CaPtTeO6 (space group P312)
functional: DFT-r2SCAN
Cv(50 K): 21.6 J/(mol K)
Cv(100 K): 61.2 J/(mol K)
Cv(200 K): 124.2 J/(mol K)
Cv(298 K): 162.9 J/(mol K)
Cv(600 K): 205.2 J/(mol K)
Cv(1000 K): 216.9 J/(mol K)

Rb4CdBr6 (space group R-3c)
functional: r2SCAN+rVV10
Cv(50 K): 176 J/(mol K)
Cv(100 K): 242 J/(mol K)
Cv(200 K): 265 J/(mol K)
Cv(298 K): 271 J/(mol K)
Cv(600 K): 274 J/(mol K)
Cv(1000 K): 274 J/(mol K)

Y₂LaCs₃S₆ (space group C2/m, #12)
functional: r2SCAN+rVV10
Cv(50 K): 107 J/(mol K)
Cv(100 K): 199 J/(mol K)
Cv(200 K): 265 J/(mol K)
Cv(298 K): 283 J/(mol K)
Cv(600 K): 295 J/(mol K)
Cv(1000 K): 298 J/(mol K)

Y₇LaO₁₂ (space group C2/c, #15)
functional: DFT-r2SCAN
Cv(50 K): 52 J/(mol K)
Cv(100 K): 166 J/(mol K)
Cv(200 K): 332 J/(mol K)
Cv(298 K): 406 J/(mol K)
Cv(600 K): 472 J/(mol K)
Cv(1000 K): 490 J/(mol K)